zinc gallium lead nitride (ZnGa2PbN4) (Pmm2) was studied in optPBE-vdW, where its mean atomic volume equals 14 Å³ per atom.
Within r2SCAN, intermetallic Pr3Mn4Sn4 (Immm) is found to have a C11 of 133 GPa, a C12 of 50.6 GPa, a C13 of 37.1 GPa, a C22 of 109 GPa, a C23 of 31.9 GPa and a C33 of 142 GPa.